Simulation summary

## rutile TiO2 (P42/mnm, #136)
BSE on r2SCAN results
linear dichroism in O K-edge XAS: 1.12 Mb
BSE core-exciton binding energy of the first O K-edge peak: 0.3 eV

## K4(O2)F2 (C2/m, #12)
BSE on r2SCAN results
linear dichroism in O K-edge XAS: 14.80 Mb
BSE core-exciton binding energy of the first O K-edge peak: 4.4 eV